When Si₂Te (No. 63) (at 600 K) is calculated with r2SCAN+rVV10, the lattice thermal conductivity is 6.7 W/(m K), the isotopically pure lattice thermal conductivity is 6.9 W/(m K), the lattice thermal conductivity in 100 nm grains is 5.3 W/(m K), the lattice thermal diffusivity is 4.4 mm²/s, the isochoric heat capacity is 1.54 MJ/(m³ K) and the heat capacity weighted anharmonic linewidth percent of frequency is 1.7.